First-principles data

[r2SCAN+rVV10] ZnCdMgTe3 (P6_3mc, hexagonal): volume of the unit cell (12 atoms) = 384.3 Å³
[OFR2] LaPd6As (P4/mmm): volume of the unit cell = 132.2 Å³, number of formula units Z = 1, volume per atom = 16.52 Å³
[DFT-LDA] Al6As4SbP (C222, orthorhombic): volume of the unit cell = 547.8 Å³, number of atoms in the cell = 24
[DFT (r2SCAN)] MgSc2ZrO6 (R3): volume of the unit cell (hexagonal axes) = 350.9 Å³, number of atoms in the cell = 30
[r2SCAN+rVV10] La6GeAs2S3 (C2/m, monoclinic): volume of the unit cell = 663.4 Å³, number of formula units Z = 2
[PET-MAD-S 1.6+D3(BJ) (machine-learned potential)] CuAgZnSiSe4 (I-4): volume of the unit cell = 355.1 Å³, number of formula units Z = 2
[TM] PbTa2 (I4/mmm, tetragonal): volume of the unit cell (6 atoms) = 117.3 Å³, volume per atom = 19.55 Å³
[DFT (r2SCAN)] CrZrSi (P4/nmm, tetragonal): volume of the unit cell (Z = 2) = 99.48 Å³, volume per atom = 16.58 Å³
[DFT-LDA] HgPbSSe (P6_3mc, hexagonal): volume of the unit cell = 219.2 Å³, number of atoms in the cell = 8
[r2SCANh] NbLi2KO4 (P3_121, trigonal): volume of the unit cell = 644.6 Å³, number of atoms in the cell = 48, volume per atom = 13.43 Å³
[DFT (PBEsol)] Sb2InSn (P4/mmm, tetragonal): volume of the unit cell (Z = 1) = 111.3 Å³
[DFT (r2SCAN)] WAl (P4/nmm): volume of the unit cell = 61.36 Å³, number of atoms in the cell = 4
[r2SCAN+rVV10] PtLiGe (P6_3/mmc, hexagonal): volume of the unit cell (Z = 2) = 87.54 Å³, volume per atom = 14.59 Å³
[SevenNet-0 (machine-learned potential)] Si4As3NO2 (P1, triclinic): volume of the unit cell (10 atoms) = 182.5 Å³
[r2SCAN+D3(BJ)+SOC] NbVN2 (Pmc21): volume of the unit cell = 76.86 Å³, number of formula units Z = 2
[hybrid DFT (HSE06)] W2VNbZr2 (C2/m, monoclinic): volume of the unit cell = 218.4 Å³, number of atoms in the cell = 12, volume per atom = 18.20 Å³